Computed values

Crystal & Symmetry & Theory & Remark & Alloy formation enthalpy from the P4/mmm parent compounds Ti$_3$Ni$_2$Al and Ti$_3$Ag$_2$Al [meV per atom] \\
\hline
intermetallic Ti$_3$NiAgAl & I4/mmm & HSEsol & doubtful: it includes the strain energy of another functional's geometry & 93.69 \\